DFT results

At the r2SCAN meta-GGA level, OsAl2 in I4/mmm (at 300 K) shows a frequency below which heat is carried (50%) of 93 cm-1 and a frequency below which heat is carried (90%) of 291 cm-1.

At the r2SCAN meta-GGA level, rhombohedral KYO<sub>2</sub> in R-3m shows a bulk modulus of 89 GPa.

At the a learned potential, on a structure that the potential relaxed and DFT didn't level, monoclinic B<sub>2</sub>As in C2/m shows a volume by a learned potential, on a structure that it relaxed and DFT didn't of 12.56 Å³ per atom, a formation energy by a learned potential, on a structure that it relaxed and DFT didn't of -0.140 eV per atom and an energy above rivals by a learned potential, on a structure that it relaxed and DFT didn't of 37 meV per atom.

At the r²SCAN+rVV10 level, orthorhombic SrInAs in Pnma shows a reflectance (450 nm) of 44 %, a reflectance (550 nm) of 43 %, a reflectance (633 nm) of 40 % and a reflectance (650 nm) of 39 %.

At the PBE0 level, Ta on Hf's site next to a vacancy of O in HfZrO4 in Pc (an ordered alloy) shows a transition level above valence band (+3/+1) of 3.94 eV, a transition level above valence band (+1/0) of 4.91 eV, a transition level above valence band (0/-1) of 5.22 eV, a transition level above valence band (-1/-2) of 5.26 eV and a transition level above valence band (-2/-3) of 5.42 eV.

According to r²SCAN+U, rhombohedral TlPuCl<sub>6</sub> in R-3 has a field gradient Vzz (Tl) of 0.98 ×10²¹ V/m², a field gradient's asymmetry (Tl) of 0.00, a field gradient Vzz (Cl) of 9.54 ×10²¹ V/m², a field gradient's asymmetry (Cl) of 0.23, a quadrupole coupling size (Cl) of 18.8 MHz and a highest NQR line (Cl) of 9.51 MHz.

At the r²SCAN + SOC level, triclinic C<sub>20</sub>H<sub>14</sub>S<sub>2</sub> in P-1 shows a valence spin splitting of 0.00 meV, a valence spin splitting coefficient α of 0.00 eV Å, a conduction spin splitting of 0.00 meV and a conduction spin splitting coefficient α of 0.00 eV Å.

At the r²SCAN with HSE06 band edges level, a K<sub>Cs</sub> center in tetragonal Cs<sub>3</sub>ZnH<sub>5</sub> in I4/mcm (site 8h at 0.18 0.68 0, in equilibrium with the phases into which the crystal would decompose) shows a formation energy with Fermi level in mid gap of 0.19 eV.

At the r²SCAN+rVV10 level, a hexagonal InN(0001)B/hexagonal MoTe<sub>2</sub>(0001) stack, coincidence cell 2 shows a work of separation of 0.531 J/m² and a shortest distance across of 3.31 Å.

According to DD-RSH-CAM, Zn on Al's site in wurtzite AlN in P63mc (remark: further charges may be stable) has a transition level above valence band (+1/0) of 0.67 eV, a transition level below conduction band (+1/0) of 5.80 eV, a transition level above valence band (0/-1) of 1.56 eV and a transition level below conduction band (0/-1) of 4.91 eV. Experimentally, AlN (wurtzite, P63mc) has a defect level above the valence band of 740 meV, or 0.74 eV (film, for Zn, acceptor, photoluminescence).

According to r²SCAN+rVV10, monoclinic Sr<sub>8</sub>Mn<sub>15</sub>CdSb<sub>16</sub> in Cm has an energy of formation of -0.66 eV/atom.

According to PET-OMat-S (machine-learned potential), tetragonal TiFe<sub>3</sub>Al<sub>2</sub> in P4/mmm has a lowest optical phonon at the zone centre (negative if imaginary) of 149.0 cm⁻¹.